Computed values

Q: What does r²SCAN+U give for MgInCrO4 (P4122) (at 300 K)?
A: The phonon thermal conductivity is 23 W/(m K), the kL (no isotope scattering) is 23 W/(m K), the lattice thermal conductivity including grain-boundary scattering (100 nm grains) is 7.3 W/(m K), the lattice thermal diffusivity is 8.4 mm²/s, the CV/V is 2.69 MJ/(m³ K) and the heat-capacity-weighted anharmonic phonon linewidth as a percentage of frequency is 0.77.

Task: estimate the r²SCAN+rVV10 result for K2SiAs2 (Ibam, orthorhombic) (at T = 600 K).
Answer: phonon thermal conductivity 0.90 W/(m K), kL (no isotope scattering) 0.90 W/(m K), lattice thermal conductivity including grain-boundary scattering (100 nm grains) 0.78 W/(m K), lattice thermal diffusivity 0.64 mm²/s, CV/V 1.40 MJ/(m³ K) and heat-capacity-weighted anharmonic phonon linewidth as a percentage of frequency 5.8

Task: estimate the r²SCAN+rVV10 result for CaLa2Se4 (I-42d, tetragonal) (at T = 600 K).
Answer: phonon thermal conductivity 0.86 W/(m K), kL (no isotope scattering) 0.87 W/(m K), lattice thermal conductivity including grain-boundary scattering (100 nm grains) 0.80 W/(m K), lattice thermal diffusivity 0.55 mm²/s, CV/V 1.57 MJ/(m³ K) and heat-capacity-weighted anharmonic phonon linewidth as a percentage of frequency 4.1

Q: What does r²SCAN give for RbBe2PH2 (Cmcm) (at 300 K)?
A: The lattice thermal conductivity along the a axis is 1.8 W/(m K), the lattice contribution to the b-axis thermal conductivity is 1.9 W/(m K) and the κL along c is 12 W/(m K).